Computed values

Compound & Space group & Functional & Result \\
\hline
CaZnAl & P4/nmm & DFT-r2SCAN & crystallographic density D$_x$ 3.238 g/cc; nearest-neighbor distance averaged over all atoms 2.802 Å; cell parameter a 4.384 Å; c-axis length 7.067 Å; avg. NN distance at the Al site (4 neighbors) 2.625 Å \\
BaTaAsO$_6$ & P312 & DFT-r2SCAN & abs(C$_Q$) for Ta 1139 MHz; maximum tantalum nuclear quadrupole resonance (NQR) frequency 244 MHz; EFG tensor eigenvalue V$_{zz}$ for As -1.22 ×10²¹ V/m²; EFG asymmetry parameter η at the As site 0.00; abs(C$_Q$) for As 9.19 MHz; maximum arsenic nuclear quadrupole resonance (NQR) frequency 4.59 MHz \\
PrFeSb$_3$ & Pbcm & DFT-r2SCAN & net magnetisation without the 4f contribution 0.00 μB per formula unit \\
Sr2CuAu3Zn4 & P-4m2 & DFT-r2SCAN & absorptive part of the interband relative permittivity at 0.5 eV 55; absorptive part of the interband relative permittivity at 0.75 eV 44; absorptive part of the interband relative permittivity at 1 eV 33; absorptive part of the interband relative permittivity at 1.25 eV 28; absorptive part of the interband relative permittivity at 1.5 eV 25; absorptive part of the interband relative permittivity at 2 eV 14 \\